First-principles data

With r2SCAN meta-GGA, we obtain for SnVSe2 [P-6m2] a net magnetization of 0.0 μB/atom. With r2SCAN meta-GGA, we obtain for rhombohedral RuTlF6 [R-3m, rhombohedral] a net magnetization of 0.0 μB/atom.